We ran r2SCAN+rVV10 on Sr2GeI6 (R-3m) and found that its splitting of the top two valence bands is 0.68 eV.
We ran HSE06 on a (110)-oriented LiSb3O4Cl2 surface (Amm2) (7.5 Å film) and found that its surface energy σ is 0.19 J m-2.
We ran r2SCAN with HSE06 band edges on Zr2Si deposited on Si(110), with Ir segregated at the interface (remark: this method failed its lab check) and found that its n-type Schottky barrier is 0.41 eV and its p-type Schottky barrier is 0.71 eV.
When amorphous SnO2–In2O3 (73.4 mol% SnO2, 26.6 mol% In2O3) is calculated with r2SCAN+rVV10 (remark: a learned potential made the glass), the mean Born charge of In is 3.34 e, the mean Born charge of O is -2.10 e and the mean Born charge of Sn is 4.05 e.